Simulation summary

| compound | space group | theory | remark | result |
|---|---|---|---|---|
| Ga<sub>3</sub>Y<sub>2</sub> | Immm, No. 71 | DFT (PBE) | - | total magnetic moment per formula unit 0.00 μB |
| Pb2TeSe | R-3m | r2SCAN+rVV10 | - | total spin moment 0.00 μB per formula unit |
| Gd4SiS3 | I4/mmm | r2SCAN meta-GGA | - | net moment per formula unit 0.00 μB |
| CdRa<sub>2</sub>As<sub>2</sub> | Pnma, No. 62 | r2SCAN+rVV10 | - | net magnetic moment 0.00 μB per formula unit |
| Cr<sub>2</sub>FeNaO<sub>8</sub> | C2/m, No. 12 | PBEsol+U | other calculations of this phase find no net moment | net moment 5.00 μB/formula unit |
| Al28SnC20 | R-3 | r2SCAN meta-GGA | - | total magnetic moment 0.00 μB per formula unit |
| Cu<sub>2</sub>PtCo | P4mm, No. 99 | SCAN | another spin order may be lower | net moment 2.07 μB/formula unit |
| MnGd<sub>2</sub>RbO<sub>5</sub> | P4/mbm, No. 127 | DFT (PBE) | - | magnetic moment per formula unit 10.00 μB |
| CaPd<sub>2</sub>O<sub>6</sub>Se | P-1, No. 2 | r2SCAN meta-GGA | - | magnetic moment 0.00 μB per formula unit |
| La5AgS8 | I-4 | r2SCANh | - | total spin moment 0.00 μB/formula unit |
| LiZn2AlTe4 | I-42m | r2SCAN meta-GGA | - | total spin moment per formula unit 0.00 μB |
| GeSi<sub>9</sub>C<sub>10</sub> | Pmm2, No. 25 | r2SCAN meta-GGA | - | magnetic moment 0.00 μB/formula unit |
| szomolnokite (FeSO<sub>4</sub>·H<sub>2</sub>O) | C2/c, No. 15 | DFT-LDA | in its own antiferromagnetic order | net magnetic moment 0.00 μB/formula unit |
| TcSnSr<sub>2</sub>O<sub>6</sub> | P2<sub>1</sub>/c, No. 14 | HSE06 hybrid DFT | - | net magnetic moment 0.00 μB/formula unit |
| ZrNbVB6 | P6mm | DFT (PBE) | - | total magnetic moment per formula unit 0.00 μB |
| NbVO<sub>4</sub> | I-4m2, No. 119 | DFT (PBE) | another spin order may be lower | net moment m per formula unit 1.84 Bohr magnetons |
| Nb<sub>2</sub>SrEuO<sub>7</sub> | Cmc2<sub>1</sub>, No. 36 | PBE+U | another spin order may be lower | net magnetic moment 7.00 μB/formula unit |
| Pt<sub>4</sub>VTa | Pmmm, No. 47 | r2SCAN meta-GGA | - | net magnetic moment 0.00 μB per formula unit |
| dirubidium manganese tetrachloride (Rb<sub>2</sub>MnCl<sub>4</sub>) | I4/mmm, No. 139 | rSCAN | other calculations of this phase find no net moment | net magnetic moment 5.00 μB per formula unit |
| LuSeS | P4/nmm | vdW-DF3-opt2 | - | total spin moment per formula unit 0.00 μB |
| thulium nickel borocarbide | I4/mmm, No. 139 | MS2 | 4f moments left out | net moment per formula unit 0.00 μB |
| MgTaCo4Ga2 | P4/mmm | optB88-vdW | another spin order may be lower | net magnetic moment 1.10 μB/formula unit |
| double perovskite cesium sodium iron chloride | Fm-3m, No. 225 | LAK | - | net magnetic moment 5.0 μB per formula unit |
| orthorhombic distrontium silicide | Pnma, No. 62 | r2SCAN meta-GGA | - | magnetic moment 0.00 μB/formula unit |
| NiPtO3 | R-3 | DFT (PBEsol) | - | total spin moment 0.00 μB per formula unit |
| TlBS2 | R-3m | r2SCAN meta-GGA | - | magnetic moment per formula unit 0.00 μB |
| wurtzite lithium fluoride | - | r2SCAN meta-GGA | - | magnetic moment 0.00 μB per formula unit |
| BeHg<sub>3</sub>Te<sub>2</sub>Cl<sub>4</sub> | P3m1, No. 156 | r2SCAN+rVV10 | - | magnetic moment per formula unit 0.00 μB |
| CsSb<sub>2</sub>F<sub>7</sub> | C2/m, No. 12 | r2SCAN meta-GGA | - | magnetic moment 0.00 μB per formula unit |
| ZnCoMn<sub>2</sub> | P4mm, No. 99 | r2SCAN meta-GGA | - | total spin moment 8.81 μB/formula unit |
| ZnHgCs<sub>2</sub>F<sub>6</sub> | R-3m, No. 166 | r2SCAN meta-GGA | - | total spin moment per formula unit 0.00 μB |
| Al<sub>4</sub>Fe<sub>3</sub>Ru | P4/mmm, No. 123 | HSE06 hybrid DFT | doubtful: it relaxed to a cell whose proportions differ from the given one's by over 8%; other calculations of this phase find no net moment | net moment m per formula unit 8.17 Bohr magnetons |